{"formula": "C10H10N4O8U", "sg": "No. 2", "xc": "r2SCAN+rVV10", "valence-band separation Ev1 − Ev2 [eV]": 0.01}
{"formula": "Ba3CdSb2O9", "sg": "No. 164", "xc": "DFT (r2SCAN)", "valence-band separation Ev1 − Ev2 [eV]": 0.00}
{"formula": "SrY2Se4", "sg": "Cmcm", "xc": "r2SCAN+rVV10", "valence-band separation Ev1 − Ev2 [eV]": 0.03}
{"formula": "C8H4Br2O2", "sg": "No. 15", "xc": "r2SCAN+rVV10", "valence-band separation Ev1 − Ev2 [eV]": 0.00}
{"formula": "2H-NaTaS2", "xc": "DFT (r2SCAN)", "valence-band separation Ev1 − Ev2 [eV]": 0.72}
{"formula": "CsZn4SbO7", "sg": "No. 186", "xc": "DFT (r2SCAN)", "valence-band separation Ev1 − Ev2 [eV]": 0.00}
{"formula": "cadmium telluromolybdate (CdMoTeO6)", "sg": "No. 113", "xc": "r2SCAN+rVV10", "valence-band separation Ev1 − Ev2 [eV]": 0.00}
{"formula": "C22H18N2O4", "sg": "No. 2", "xc": "r2SCAN+rVV10", "valence-band separation Ev1 − Ev2 [eV]": 0.05}
{"formula": "Rb2HgPb", "sg": "Cmcm", "xc": "DFT (r2SCAN)", "valence-band separation Ev1 − Ev2 [eV]": 0.43}
{"formula": "C8H2ClIN2S2Se2", "sg": "Pc", "xc": "r2SCAN+rVV10", "valence-band separation Ev1 − Ev2 [eV]": 0.00}
{"formula": "Cs3Cd2SnCl9", "sg": "P-3m1", "xc": "r2SCAN+rVV10", "valence-band separation Ev1 − Ev2 [eV]": 1.92}
{"formula": "RbNbO(AsO4)Cl", "sg": "P4/nmm", "xc": "DFT (r2SCAN)", "valence-band separation Ev1 − Ev2 [eV]": 0.00}
{"formula": "Ag3CuI4", "sg": "I-42m", "xc": "r2SCAN+rVV10", "valence-band separation Ev1 − Ev2 [eV]": 0.00}
{"formula": "lanthanum oxycarbonate (La2O2(CO3))", "sg": "No. 63", "xc": "DFT (r2SCAN)", "valence-band separation Ev1 − Ev2 [eV]": 0.00}
{"formula": "KTlPbSe2", "sg": "C2/m", "xc": "r2SCAN+rVV10", "valence-band separation Ev1 − Ev2 [eV]": 0.03}
{"formula": "C4H3BrN2", "sg": "No. 14", "xc": "r2SCAN+rVV10", "valence-band separation Ev1 − Ev2 [eV]": 0.00}
{"formula": "BaLaAuSe3", "sg": "No. 11", "xc": "r2SCAN+rVV10", "valence-band separation Ev1 − Ev2 [eV]": 0.42}
{"formula": "Ba3Ga2Se6", "sg": "No. 15", "xc": "r2SCAN+rVV10", "valence-band separation Ev1 − Ev2 [eV]": 0.20}
{"formula": "LiAlSeS", "sg": "No. 9", "xc": "DFT (r2SCAN)", "valence-band separation Ev1 − Ev2 [eV]": 0.16}
{"formula": "Na2PbThSe4", "sg": "No. 10", "xc": "r2SCAN+rVV10", "valence-band separation Ev1 − Ev2 [eV]": 0.69}
{"formula": "Ba2PtTiO6", "sg": "No. 225", "xc": "DFT (r2SCAN)", "valence-band separation Ev1 − Ev2 [eV]": 0.00}
{"formula": "magnesium perchlorate (Mg(ClO4)2)", "sg": "No. 14", "xc": "DFT (r2SCAN)", "valence-band separation Ev1 − Ev2 [eV]": 0.00}
{"formula": "TlCuHfSeS2", "sg": "No. 63", "xc": "DFT (r2SCAN)", "valence-band separation Ev1 − Ev2 [eV]": 0.36}
{"formula": "LiSiB6", "sg": "No. 64", "xc": "DFT (r2SCAN)", "valence-band separation Ev1 − Ev2 [eV]": 0.00}